Calculated properties

compound; symmetry; case; measured; method; result
Sc₂FeAuC; #123; -; -; r2SCAN; "formation energy relative to the convex hull 0.0 meV/atom; cohesive energy (E_coh) 5.36 eV per atom; electronic density of states at the Fermi level N(EF) 0.30 per eV per atom; unrenormalized Sommerfeld coefficient γ0 3.55 mJ/(mol K²); ρ 7.58 g/cm3; ΔEf with SOC -0.625 eV per atom"
Ir₂Ta₉S₆; #189; -; -; r2SCAN; "formation energy relative to the convex hull 77 meV/atom; cohesive energy (E_coh) 6.96 eV per atom; electronic density of states at the Fermi level N(EF) 0.35 per eV per atom; unrenormalized Sommerfeld coefficient γ0 13.9 mJ/(mol K²); ρ 11.47 g/cm3; ΔEf with SOC -0.873 eV per atom"
TaMnRuRh; #216; -; -; r2SCAN; "formation energy relative to the convex hull 0.0 meV/atom; cohesive energy (E_coh) 6.25 eV per atom; electronic density of states at the Fermi level N(EF) 0.16 per eV per atom; unrenormalized Sommerfeld coefficient γ0 1.56 mJ/(mol K²); ρ 12.27 g/cm3; ΔEf with SOC -0.520 eV per atom"
WMo2; Cmcm; -; -; PBEsol+DMFT; Sommerfeld coefficient γ 4.323 mJ/(mol K²)
NbRh2Hg; Fmmm; -; -; PBEsol+DMFT; Sommerfeld coefficient γ 4.500 mJ/(mol K²)
Sc₃Se; #82; -; -; r2SCAN; "formation energy relative to the convex hull 91 meV/atom; cohesive energy (E_coh) 4.48 eV per atom; electronic density of states at the Fermi level N(EF) 0.86 per eV per atom; unrenormalized Sommerfeld coefficient γ0 8.08 mJ/(mol K²); ρ 4.18 g/cm3"
Sr₃N₂ (strontium nitride); #148; -; -; r2SCAN; "isochoric heat capacity CV at T = 50 K 32.5 J/(mol K); isochoric heat capacity CV at T = 100 K 70.5 J/(mol K); isochoric heat capacity CV at T = 200 K 103.0 J/(mol K); isochoric heat capacity CV at T = 298 K 113.5 J/(mol K); isochoric heat capacity CV at T = 600 K 122.0 J/(mol K); isochoric heat capacity CV at T = 1000 K 123.5 J/(mol K)"
Pd₂Pt₃B₂; #12; -; -; r2SCAN; "formation energy relative to the convex hull 63 meV/atom; cohesive energy (E_coh) 5.59 eV per atom; electronic density of states at the Fermi level N(EF) 0.35 per eV per atom; unrenormalized Sommerfeld coefficient γ0 5.74 mJ/(mol K²); ρ 14.95 g/cm3; ΔEf with SOC -0.193 eV per atom"
CoRu₂; #63; in the CoNi₂ lattice; -; PBEsol+DMFT; Sommerfeld coefficient γ 8.346 mJ/(mol K²)
Zn₂SeS; #156; -; -; r2SCAN; "vibrational entropy at 50 K 14.8 J/(mol K); vibrational entropy at 100 K 44.4 J/(mol K); vibrational entropy at 200 K 95.2 J/(mol K); vibrational entropy at 298 K 130.8 J/(mol K); vibrational entropy at 600 K 198.0 J/(mol K); vibrational entropy at 1000 K 248.0 J/(mol K)"
Sr₂Bi₂O₅; #11; -; Sr2Bi2O5 (phase not stated): standard entropy = 261.2 J/(mol K) (298.15 K, low-temperature heat capacity); r2SCAN; "vibrational entropy at 50 K 32.4 J/(mol K); vibrational entropy at 100 K 90.0 J/(mol K); vibrational entropy at 200 K 187.2 J/(mol K); vibrational entropy at 298 K 259.2 J/(mol K); vibrational entropy at 600 K 402.3 J/(mol K); vibrational entropy at 1000 K 513.9 J/(mol K)"
ZnTaNbO₆; #18; -; -; r2SCAN; "vibrational entropy at 50 K 9.9 J/(mol K); vibrational entropy at 100 K 40.5 J/(mol K); vibrational entropy at 200 K 110.7 J/(mol K); vibrational entropy at 298 K 171.0 J/(mol K); vibrational entropy at 600 K 304.2 J/(mol K); vibrational entropy at 1000 K 413.1 J/(mol K)"
Pt₅Pd; #10; -; -; PBEsol+DMFT; Sommerfeld coefficient γ 16.860 mJ/(mol K²)
ZrNb5C4; C2/m; -; -; r²SCAN, harmonic; "upper-to-lower edge frequency ratio of the lowest phonon band gap (r2SCAN, 1 if no gap) 1.45; vibrational zero-point energy at the r²SCAN level 65.7 meV/atom; vibrational entropy S_vib at 298 K (r2SCAN) 194 J/(mol K)"
wurtz-stannite Cu₂HgSiS₄; -; element: Hg; -; a learned potential, harmonic, at constant volume, without any electrons' part, on a structure that the potential relaxed and DFT didn't; harmonic phonon heat capacity at 298 K calculated with a machine-learned potential 175.2 J/(mol K)
CaIr₂Si₂; #62; -; -; r²SCAN, harmonic, at constant volume; constant-volume heat capacity at 298 K (r2SCAN, harmonic approximation) 111.5 J/(mol K)
Lu₃GaSe₂; #71; -; -; r2SCAN; "formation energy relative to the convex hull 0.0 meV/atom; cohesive energy (E_coh) 4.97 eV per atom; electronic density of states at the Fermi level N(EF) 0.18 per eV per atom; unrenormalized Sommerfeld coefficient γ0 2.52 mJ/(mol K²); ρ 9.10 g/cm3"
K2MgRuH6; P-3m1; -; -; r2SCAN; "isochoric heat capacity CV at T = 50 K 39 J/(mol K); isochoric heat capacity CV at T = 100 K 72 J/(mol K); isochoric heat capacity CV at T = 200 K 106 J/(mol K); isochoric heat capacity CV at T = 298 K 135 J/(mol K); isochoric heat capacity CV at T = 600 K 192 J/(mol K); isochoric heat capacity CV at T = 1000 K 223 J/(mol K)"
TiAuTl₂; #123; -; -; PBEsol+DMFT; Sommerfeld coefficient γ 7.416 mJ/(mol K²)
Ba₂SrPt₇B₂; #166; -; -; r2SCAN; "formation energy relative to the convex hull 0.0 meV/atom; cohesive energy (E_coh) 5.65 eV per atom; electronic density of states at the Fermi level N(EF) 0.18 per eV per atom; unrenormalized Sommerfeld coefficient γ0 5.2 mJ/(mol K²); ρ 13.34 g/cm3; ΔEf with SOC -0.780 eV per atom"
Zn₃BeTe₄; #186; -; -; r²SCAN+rVV10, harmonic, at constant volume; constant-volume heat capacity at 298 K (r2SCAN, harmonic approximation) 186.4 J/(mol K)
Cu₂InGaO₄; #164; -; -; r2SCAN; "vibrational entropy at 50 K 17.6 J/(mol K); vibrational entropy at 100 K 55.2 J/(mol K); vibrational entropy at 200 K 125.6 J/(mol K); vibrational entropy at 298 K 183.2 J/(mol K); vibrational entropy at 600 K 304.8 J/(mol K); vibrational entropy at 1000 K 403.2 J/(mol K)"
Er₂Ti₃Si₄; #92; -; -; r2SCAN; "formation energy relative to the convex hull 0.0 meV/atom; electronic density of states at the Fermi level N(EF) 0.62 per eV per atom; unrenormalized Sommerfeld coefficient γ0 13.05 mJ/(mol K²); ρ 6.21 g/cm3; total magnetic moment without the 4f contribution 1.23 μB per formula unit"
KLi₆TaO₆; #166; -; -; r2SCAN; "vibrational entropy at 50 K 11 J/(mol K); vibrational entropy at 100 K 43 J/(mol K); vibrational entropy at 200 K 130 J/(mol K); vibrational entropy at 298 K 218 J/(mol K); vibrational entropy at 600 K 421 J/(mol K); vibrational entropy at 1000 K 589 J/(mol K)"